Formula; Symmetry; Functional; Result
Ba2B2O5; #14; r2SCAN; VB1–VB2 splitting 0.00 eV
Ca2Fe4B4ON; Cmmm; LDA; magnetic moment per atom 0.42 Bohr magnetons per atom
Sc3Ni4Al2; C2/m; r2SCAN; "zz component of the Al electric-field-gradient tensor in its principal axis system 4.09 ×10²¹ V/m²; asymmetry parameter of the electric field gradient at Al 0.16; absolute value of the nuclear quadrupole coupling constant of aluminum 14.5 MHz; highest nuclear quadrupole resonance frequency of aluminum 4.32 MHz"
Ba3Pt; #63; r²SCAN+rVV10; "E_exf per unit area 44.0 meV Å⁻²; exfoliation energy per atom 259 meV atom⁻¹; monolayer density of states at the Fermi level 0.67 per eV per atom; monolayer WF 2.63 eV; monolayer thickness between outermost atomic centers 4.58 Å"